Calculated properties

Compound & Symmetry & Functional & Shear modulus [GPa] & E-modulus [GPa] \\
\hline
Pd2InTe & P21/c & r2SCAN & 26 & 71 \\